Simulation summary

Task: estimate the PET-OMAD-S (machine-learned potential) result for trigonal Si3Ge2Sn (P3m1, no. 156).
Answer: volume of the conventional unit cell (Z = 1) 138.6 Å³ and volume per atom 23.11 Å³

Q: What does PBEsol give for trigonal Sr3Ti2GeO9 (P-3m1, no. 164)?
A: The unit-cell volume (15 atoms) is 172.5 Å³.

Q: What does SOGGA11 give for cubic ZrO2?
A: The cell volume V (Z = 4) is 130.4 Å³.

Task: estimate the r2SCAN result for monoclinic Cu9Nb8O24 (C2/m, no. 12).
Answer: unit cell volume (Z = 2) 1120 Å³

Task: estimate the r2SCAN result for monoclinic ZnPt(CN)3 (P2_1/m, no. 11).
Answer: unit cell volume (16 atoms) 273.0 Å³ and volume per atom 17.06 Å³

Q: What does r2SCAN give for CdS2O7 (P21/c)?
A: The unit cell volume (40 atoms) is 662.8 Å³.

Task: estimate the r2SCAN result for trigonal FeAlGe2 (P-3m1, no. 164).
Answer: unit cell volume 1434 Å³, number of atoms in the cell 80 and volume per atom 17.93 Å³

Q: What does HSE06+D3 give for GaSeCl (P-3m1)?
A: The volume of the conventional unit cell (Z = 2) is 153.2 Å³ and the volume per atom is 25.54 Å³.

Task: estimate the PET-MAD-S 1.6+D3(BJ) (machine-learned potential) result for NaAu3ZrSe2S2 (Cmm2).
Answer: cell volume 441.9 Å³, number of formula units Z 2 and volume per atom 24.55 Å³

Task: estimate the PBE result for monoclinic GeSiN2O (Cm, no. 8).
Answer: cell volume V 264.1 Å³ and number of formula units Z 4

Task: estimate the r2SCAN result for trigonal SrZn2As2 (P-3m1, no. 164).
Answer: conventional cell volume (Z = 1) 111.8 Å³

Task: estimate the r2SCAN result for hexagonal NaCuSe (P-6m2, no. 187).
Answer: volume of the conventional unit cell 61.11 Å³, number of formula units Z 1 and volume per atom 20.37 Å³